Simulation summary

Task: estimate the r²SCAN+rVV10 result for P63/mmc VP(10-10) on C2/m Y2Si2O7(110).
Answer: shortest distance across 1.74 Å and interface dipole 1.32 eV

Task: estimate the r2SCAN result for Pt$_{8}$Cu$_{2}$Sn intermetallic (space group C2/m).
Answer: nearest neighbours (Pt–Cu) 2.65 Å and nearest neighbours (Pt–Sn) 2.75 Å